DFT results

Compound & Symmetry & System & Functional & Median free path (heat carriers) [nm] & Median speed (heat carriers) [km/s] & Median lifetime (heat carriers) [ps] \\
\hline
InYbCaS4 & Pnma & T = 300 K & r²SCAN+rVV10 & 81 & 1.9 & 34 \\
Ga3K & I-4m2 & T = 300 K & r2SCAN & 24 & 2.3 & 9.5 \\
copper zinc silicon selenide & I-42m & T = 300 K & r2SCAN & 180 & 2.4 & 54 \\
cuprous oxide & Pn-3m & T = 300 K & r2SCAN & 6.2 & 2.7 & 2.7 \\
InSiTe3 & P-31m & T = 300 K & r²SCAN+rVV10 & 39 & 1.9 & 18 \\
Sc6PtO12 & R-3 & T = 600 K & r2SCAN & 5.0 & 3.4 & 1.4 \\
Ni2FeTaO6 & R3 & at 300 K & r²SCAN+U & 76 & 3.3 & 16 \\
Cr4SnSe8 & R-3m & at 300 K & r2SCAN & 20 & 1.8 & 10 \\
Gd2OSeF2 & P63/m & T = 300 K & r2SCAN & 28 & 2.2 & 12 \\
Fe2Ge3O8 & C2/m & at 600 K & r²SCAN+U & 33 & 3.9 & 6.9 \\
Mg3PtO8B2 & C2/m & T = 300 K & r2SCAN & 58 & 3.7 & 16 \\
ordered Ga0.25Al0.75N & Pm & T = 300 K & r2SCAN & 520 & 5.2 & 92 \\
GaNaSi2O6 & C2/c & T = 300 K & r2SCAN & 28 & 3.9 & 6.7 \\
AlInMgO4 & P4122 & T = 300 K & r2SCAN & 120 & 4.1 & 26 \\
Mg4SnSi & R-3m & at 300 K & r2SCAN & 32 & 2.8 & 12 \\
samarium oxymolybdate & C2/c & T = 300 K & r2SCAN & 27 & 2.6 & 8.9 \\
SnV3 & Pm-3n & T = 300 K & r2SCAN & 67 & 2.7 & 24 \\
HfNi2GeO6 & R3 & T = 600 K & r²SCAN+U & 41 & 3.4 & 9.5 \\
VMgO2 & Fd-3m & T = 300 K & r²SCAN+U & 150 & 4.6 & 35 \\
iron diboride & Pnma & T = 300 K & r2SCAN & 80 & 5.9 & 12 \\
MnSnSe4 & P2/m & at 300 K & r²SCAN+rVV10 & 63 & 2.3 & 23 \\
CaSr2P4 & Fdd2 & T = 300 K & r²SCAN+rVV10 & 44 & 2.9 & 14 \\
SnCaTeO6 & P312 & T = 300 K & r2SCAN & 41 & 3.0 & 13 \\
Sr2HfO4 & P42/ncm & at 300 K & r2SCAN & 5.9 & 2.7 & 2.9 \\
NiRb2Cl6 & Fm-3m & T = 300 K & r²SCAN+U+rVV10 & 12 & 1.8 & 7.0 \\
PbSb2O6-type strontium metaantimonate & - & T = 300 K & r2SCAN & 37 & 2.7 & 14 \\
kyawthuite (bismuth antimonate) & C2/c & T = 600 K & r2SCAN & 15 & 2.4 & 6.2 \\
germanium ditelluride & I-42d & T = 300 K & r²SCAN+rVV10 & 15 & 1.3 & 12 \\
Mg4TeSe2S & P-4m2 & T = 600 K & r²SCAN+rVV10 & 24 & 2.2 & 13 \\
BiNiSbO6 & P42nm & at 300 K & r²SCAN+U & 75 & 3.1 & 21 \\
SnTi2CaO6 & Amm2 & T = 300 K & r2SCAN & 22 & 2.9 & 7.8 \\
moissanite-6H (silicon carbide) & - & T = 300 K & r2SCAN & 640 & 7.1 & 87 \\